First-principles data

r2SCAN+D3(BJ) gives VTi2S2Se4 [P3m1] (on the lattice of TaTi2S2Se4) a mean nearest-neighbor separation of 2.511 Å and a V-site bond length averaged over the 6 nearest neighbours of 2.433 Å.
GGA-PBEsol predicts that F2FeO2Sr2 [I4/mmm, No. 139] has a lowest ω_opt(Γ) (< 0 if imaginary) of 119.3 1/cm.